We ran PBE0 on a C–Ge defect pair (C_O–Ge_Zr) in baddeleyite (zirconia) and found that its binding energy (positive if they attract) (C_O(+2) + Ge_Zr(0) → C_O–Ge_Zr(+2)) is 3.03 eV and its binding energy (positive if they attract) (C_O(-2) + Ge_Zr(0) → C_O–Ge_Zr(-2)) is 1.45 eV.
We ran r²SCAN+U on Ba3Fe3NbSi2O14 in P321 and found that its gap slope with pressure is -3.4 meV/GPa, its theoretical gap slope with log volume is 0.30 eV, its theoretical least direct gap slope with log volume is 0.20 eV, its log moment slope with log volume is 0.07 and its hydrostatic bulk modulus is 90.4 GPa.
When Na2Li in P4/nmm is calculated with r2SCAN, the net moment is 0.00 μB per atom.
We ran r²SCAN+rVV10 on Ba2Sb3(010) in #14 (top layer Sb, then Sb (out of BaSb), Ba (out of BaSb) and Sb, from the bulk band edges) and found that its surface electron affinity is 3.14 eV.
When Cd2HgO3 in #166 is calculated with Boltzmann equation in r²SCAN, the share of the lattice thermal conductivity that is tunnelling between modes at 300 K by the Boltzmann equation in r2SCAN is 4.97 %, the ratio of the best direction's lattice thermal conductivity to the worst's at 300 K by the Boltzmann equation in r2SCAN is 1.36, the lattice thermal conductivity in its worst direction at 300 K by the Boltzmann equation in r2SCAN is 5.12 W/(m K), the mean width of the phonons, as a share of their frequency, at 300 K by the Boltzmann equation in r2SCAN is 4.42 % and the mean lattice thermal conductivity in r2SCAN at 300 K is 5.74 W/(m K).
When C32H20Co2N2O8 in #12 is calculated with r²SCAN+rVV10, the elastic constant (C11) is 29.5 GPa, the elastic constant (C12) is 19.2 GPa, the elastic constant (C13) is 12.6 GPa, the elastic constant (C22) is 20.1 GPa, the elastic constant (C23) is 5.5 GPa and the elastic constant (C33) is 78.7 GPa.
We ran revTPSS on AgCu3Sr2Te4 in #21 (remark: doubtful: it includes the strain energy of another functional's geometry) and found that its energy of mixing from SrAg2Te2 and SrCu2Te2 in the I4/mmm structure is 16.75 meV/atom.
We ran HISS+SOC on Ru3LuB in #221 and found that its volume is 14.0 Å³ per atom.
When ScCoFeGe2 in I-4m2 (-0.75% biaxial strain in the (001) plane) is calculated with LDA, the density of states within about 0.2 eV of the Fermi level is 0.667 states/eV per atom, the energy relative to the unstrained cell is 1.481 meV/atom and the mean in-plane stress, positive in tension is -1.754 GPa.
When Ge4Si3C in #6 (under biaxial strain of -3.6% in the (100) plane, other dimensions fixed) is calculated with LDA, the density of states within about 0.2 eV of the Fermi level is 0.150 states/eV per atom.
We ran PBEsol on RePtTi2 in #123 and found that its volume is 14.9 Å³ per atom.
When Sn replacing In (Sn_In) in InZnAsTe in #160 is calculated with DD-RSH-CAM, the transition level above valence band (+1/0) is 1.21 eV and the transition level below conduction band (+1/0) is 0.00 eV.
We ran SCAN on zirconium digermanide in #180 and found that its energy of formation is -0.59 eV per atom.
When CoSn3Te in P21 is calculated with r²SCAN+rVV10, the mean Bader basin volume (Co) is 14.7 Å³, the mean Bader basin volume (Sn) is 24.8 Å³ and the mean Bader basin volume (Te) is 32.7 Å³.
We ran HSE06 + spin-orbit coupling on conduction electrons in Ga2SrSb2O7 in #155 and found that its Seebeck coefficient at 600 K (doping 1e+18 per cm³) is -669 μV/K, its Seebeck coefficient at 600 K (doping 1e+19 per cm³) is -471 μV/K, its Seebeck coefficient at 600 K (doping 1e+20 per cm³) is -272 μV/K and its Seebeck coefficient at 600 K (doping 1e+21 per cm³) is -84 μV/K.
We ran r²SCAN+rVV10 on In2Tl3I5 in #12 and found that its mean Bader charge (Tl) is 0.58 e, its mean Bader charge (In) is 0.63 e and its mean Bader charge (I) is -0.60 e.